Formula & Symmetry & System & Method & Remark & Result \\
\hline
cubic ordered AlSb$_{0.25}$As$_{0.75}$ & P-43m, #215 & point defect $\mathrm{V_{Al}}^{×}$, Al-rich & r2SCAN+rVV10 & - & unrelaxed formation energy 4.34 eV \\
triclinic CoMnB$_{2}$O$_{5}$ & P-1, #2 & - & r2SCAN+U & - & mean spins with what they induce (Co) 3 μB; mean spins with what they induce (Mn) 5 μB \\
tetragonal Nb$_{7}$W & I4/mmm, #139 & - & DFT (r2SCAN) & - & nearest neighbours (Nb–Nb) 2.83 Å; nearest neighbours (Nb–W) 2.83 Å \\
monoclinic C$_{13}$H$_{17}$Cl$_{2}$NO & P2$_{1}$, #4 & - & r2SCAN+rVV10 & - & nearest neighbours (H–N) 1.04 Å; nearest neighbours (C–H) 1.08 Å; nearest neighbours (C–O) 1.21 Å; nearest neighbours (C–C) 1.39 Å; nearest neighbours (C–N) 1.48 Å; nearest neighbours (C–Cl) 1.74 Å \\
orthorhombic La$_{3}$ScGa$_{2}$ & Ibam, #72 & - & DFT (r2SCAN) & - & volume 29 Å³/atom \\
MgZnTe2 & I-42d & +1% biaxial strain in the (110) plane & DFT (PBEsol) & - & lowest optical phonon at the zone centre (negative if imaginary) 51.79 cm⁻¹ \\
KAs4O6I & P6/mmm & electrons & HSE06+SOC & - & Seebeck coefficient at 900 K (doping 1e+18 per cm³) -678 μV/K; Seebeck coefficient at 900 K (doping 1e+19 per cm³) -480 μV/K; Seebeck coefficient at 900 K (doping 1e+20 per cm³) -288 μV/K; Seebeck coefficient at 900 K (doping 1e+21 per cm³) -123 μV/K \\
orthorhombic BaAu$_{2}$InS$_{4}$ & I222, #23 & - & r2SCAN+rVV10 & - & nearest neighbours (Au–S) 2.37 Å; nearest neighbours (In–S) 2.47 Å; nearest neighbours (Ba–S) 3.22 Å \\
La2O2(SO4) & C2/c & - & DFT (r2SCAN) & - & distance to the next valence band 0.00 eV \\
Ti3B4 & C2/m & - & HSEsol & - & density of states within about 0.4 eV of the Fermi level 0.245 states/eV per atom \\
tetragonal BaPbZn$_{2}$F$_{8}$ & I-4, #82 & - & hybrid DFT (HSE06) & - & calculated band gap 6.5 eV \\
ScZnGa5 & P4/mmm & - & DFT (r2SCAN) & - & mean Bader charge (Sc) 1.44 e; mean Bader charge (Zn) -0.05 e; mean Bader charge (Ga) -0.28 e \\
hexagonal CsTi$_{2}$SbO$_{6}$ & P6$_{3}$, #173 & - & r2SCAN with the gap of HSE06, with independent particles & - & film's extinction coefficient k at 193 nm 1.20; film's refractive index n at 193 nm 2.32 \\
monoclinic MgCoMnO$_{4}$ & P2/m, #10 & - & r2SCAN+U & - & gap slope with pressure -6.0 meV/GPa; calculated gap slope with log volume 0.82 eV; calculated least direct gap slope with log volume 0.80 eV; log moment slope with log volume 0.22; hydrostatic bulk modulus 138 GPa \\
LiDyZrS4 & Imma & - & DFT (r2SCAN) & - & hole mass (along a) 0.42 m_e; hole mass (along c) 1.2 m_e; hole mass (along b) 2.0 m_e \\
AgHf(BO3)2 & C2/c & - & DFT (r2SCAN) & - & mean Bader basin volume (Ag) 16.1 Å³; mean Bader basin volume (Hf) 9.7 Å³; mean Bader basin volume (B) 1.6 Å³; mean Bader basin volume (O) 13.4 Å³ \\
L11 PtCu & - & point defect $\mathrm{Pb_{Pt}}$, 1 in 16 & DFT (r2SCAN) & - & density of states within about 0.4 eV of the Fermi level 0.469 states/eV per atom \\
Hf4CuZn3 & P4/mmm & - & DFT (r2SCAN) & - & field gradient Vzz (Cu) -1.33 ×10²¹ V/m²; field gradient's asymmetry (Cu) 0.00; quadrupole coupling size (Cu) 7.08 MHz; highest NQR line (Cu) 3.54 MHz \\
orthorhombic BeSiAsP & I2$_{1}$2$_{1}$2$_{1}$, #24 & point defect $\mathrm{V_{As}}$ & r2SCAN with HSE06 band edges & - & unpaired electrons (charge +1) 0.00; unpaired electrons (charge 0) 1; unpaired electrons (charge -1) 0.00 \\
monoclinic Cu$_{6}$Sn$_{5}$ & C2/c, #15 & - & vdW-DF2 & - & elastic constant C33 72.9 GPa; elastic constant C44 12.7 GPa; elastic constant C66 20.1 GPa \\
monoclinic SrGa$_{4}$O$_{7}$ & C2/c, #15 & - & DFT (LDA) & doubtful: it includes the strain energy of another functional's geometry & formation energy -2.4 eV/atom \\
CrVO3 & R-3 & - & r2SCAN+U & - & elastic constant (C15) -8.2 GPa \\
tetragonal LaMnNP & P4/nmm, #129 & spins ferromagnetic & optB88-vdW & - & net magnetic moment 0.3 μB/atom \\
monoclinic SrLaNiRuO$_{6}$ & Pc, #7 & at 600 K & r2SCAN+U & - & lattice thermal conductivity (a) 2.2 W/(m K); lattice thermal conductivity (b) 2.0 W/(m K); lattice thermal conductivity (c) 2.2 W/(m K) \\
infinite-layer LaNiO$_{2}$ & - & -2.4% biaxial strain in the (001) plane & DFT (r2SCAN) & doubtful & lowest optical phonon at the zone centre (negative if imaginary) 69.76 cm⁻¹ \\
tetragonal Sr$_{5}$Cd$_{4}$In & P4/mmm, #123 & - & DFT (r2SCAN) & - & wavelength (dip in reflectance) 710 nm; reflectance (dip in reflectance) 54 % \\
tetragonal HfTi$_{2}$Rh & P4/mmm, #123 & - & DFT (r2SCAN) & - & nearest neighbours (Ti–Rh) 2.68 Å; nearest neighbours (Hf–Ti) 2.96 Å \\
orthorhombic CuNiPdO$_{4}$ & Imma, #74 & - & hybrid DFT (HSE06) & - & sizes of the largest moments within atomic spheres (Ni) 1.65 μB; sizes of the largest moments within atomic spheres (Cu) 0.70 μB \\
tetragonal Sc$_{2}$Mo & P4/nmm, #129 & - & DFT (r2SCAN) & - & absorption of a small sphere in water (400 to 700 nm) 15 μm²/μm³; absorption of a small sphere in water (700 to 1350 nm) 5.4 μm²/μm³ \\
trigonal Y$_{2}$Au$_{12}$Si$_{7}$ & P-3, #147 & - & DFT (r2SCAN) & - & states at the Fermi level per eV per atom of its element (Y 4d) 0.42; states at the Fermi level per eV per atom of its element (Au 5d) 0.091; states at the Fermi level per eV per atom of its element (Si 3p) 0.37 \\
Fm-3m NdS(100) on P21/m TiS3(001) & - & - & r2SCAN+rVV10 & this method failed a lab check: work of separation & work of separation 1.37 J/m² \\
(011)-oriented orthorhombic NbVO$_{5}$ surface & Pnma, #62 & O-terminated, with a half layer of O and V beneath, from the bulk band edges & hybrid DFT (HSE06) & - & surface electron affinity 6.7 eV \\